{"compound": "Cs2LiGdCl6", "space_group": "Fm-3m", "method": "r2SCAN+rVV10", "highest NQR line (Cl) [MHz]": 3.71}